Calculated properties

Rb4YNp3S8 in R-3m was studied in r2SCAN+rVV10, where its m* of holes parallel to the (001) plane equals 1.0 m₀ and its effective hole mass along the crystallographic c axis equals 17 m₀.

Within r2SCAN+rVV10, C13H10N4O4 in P-1 is found to have a hole eff. mass (19° from a) of 2.5 m₀, a hole mass along an axis tilted 14° from [11−1] of 9.6 m₀ and a hole mass along an axis tilted 20° from [1−1−1] of 27 m₀.

Within r2SCAN+rVV10, SrYAgTe2S in Cmcm is found to have a hole mass along the a-axis of 0.35 m₀, a hole effective mass along [010] of 0.55 m₀ and an effective hole mass along the crystallographic c axis of 1.8 m₀.

CuCrZrS4 in P2 was studied in r2SCAN, where its hole eff. mass (11° from a) equals 0.65 m₀, its effective mass of holes at 11° to the ab-plane normal equals 2.2 m₀ and its hole effective mass along [010] equals 2.4 m₀.

Within r2SCAN+rVV10, C10H10ClN3O2S in Cc is found to have a hole eff. mass (4° from a) of 3.3 m₀, an effective mass of holes at 4° to the ab-plane normal of 9.3 m₀ and a hole effective mass along [010] of 11 m₀.

Within r2SCAN, NaMoTeO6 in P-31c is found to have a m* of holes parallel to the (001) plane of 1.7 m₀.

C16H20N2O8 in P-1 was studied in r2SCAN+rVV10, where its hole mass along an axis tilted 25° from [111] equals 1.5 m₀ and its hole mass along an axis tilted 23° from [1−1−1] equals 18 m₀.

Pa2O4S in R-3m was studied in r2SCAN, where its m* of holes parallel to the (001) plane equals 0.68 m₀ and its effective hole mass along the crystallographic c axis equals 5.5 m₀.

CdGa2Br2Cl6 in P-3 was studied in r2SCAN+rVV10, where its m* of holes parallel to the (001) plane equals 2.8 m₀.

Within r2SCAN, Sr2CeN2Cl2 in I4/mmm is found to have a m* of holes parallel to the (001) plane of 0.77 m₀.

Sr2TeSe5 in P21212 was studied in r2SCAN+rVV10, where its hole mass along the a-axis equals 0.48 m₀, its hole effective mass along [010] equals 1.1 m₀ and its effective hole mass along the crystallographic c axis equals 1.9 m₀.

Tl2CdSnSe4 in I-42m was studied in r2SCAN+rVV10, where its m* of holes parallel to the (001) plane equals 0.37 m₀ and its effective hole mass along the crystallographic c axis equals 1.6 m₀.

BaCaLaBiO6 in P42/nnm was studied in r2SCAN, where its m* of holes parallel to the (001) plane equals 2.5 m₀ and its effective hole mass along the crystallographic c axis equals 18 m₀.

TlPa(BO3)2 in C2/c was studied in r2SCAN, where its hole eff. mass (3° from c) equals 4.1 m₀, its effective hole mass along a direction tilted 3° from the normal to the b–c plane equals 4.5 m₀ and its hole effective mass along [010] equals 6.8 m₀.

Ra2NiN2 in I4/mmm was studied in r2SCAN, where its m* of holes parallel to the (001) plane equals 8.3 m₀ and its effective hole mass along the crystallographic c axis equals 46 m₀.

RbKCdCl4 in I4mm was studied in r2SCAN+rVV10, where its m* of holes parallel to the (001) plane equals 1.3 m₀ and its effective hole mass along the crystallographic c axis equals 16 m₀.

Sr2EuPaO6 in C2/m was studied in r2SCAN, where its hole mass along an axis tilted 8° from [10−1] equals 2.1 m₀, its hole effective mass along [010] equals 2.2 m₀ and its hole mass along an axis tilted 27° from [101] equals 3.7 m₀.

Na3NdTb2S6 in C2/m was studied in r2SCAN, where its effective mass of holes at 3° to the ab-plane normal equals 1.4 m₀ and its m_h* perpendicular to that direction equals 1.2 m₀.

Within r2SCAN, Ba5Yb8Zn4O21 in I4/m is found to have a m* of holes parallel to the (001) plane of 16 m₀ and an effective hole mass along the crystallographic c axis of 1.1 m₀.

K6(SeO5)(SeO4) in P41212 was studied in r2SCAN, where its effective hole mass along the crystallographic c axis equals 28 m₀.

Within r2SCAN+rVV10, Sr3GaP3 in Cmce is found to have an effective hole mass along the crystallographic c axis of 0.41 m₀, a hole effective mass along [010] of 1.3 m₀ and a hole mass along the a-axis of 1.9 m₀.

BaPb2Br6 in P-31m was studied in r2SCAN+rVV10, where its m* of holes parallel to the (001) plane equals 2.5 m₀ and its effective hole mass along the crystallographic c axis equals 1.2 m₀.

Ba3SrRu2O9 in P-3m1 was studied in r2SCAN, where its m* of holes parallel to the (001) plane equals 3.0 m₀ and its effective hole mass along the crystallographic c axis equals 6.1 m₀.

AuP10 in P-1 was studied in r2SCAN+rVV10, where its hole effective mass at 19° from the normal to the ac plane equals 0.58 m₀, its hole mass along an axis tilted 7° from [10−1] equals 2.2 m₀ and its hole eff. mass (30° from a) equals 22 m₀.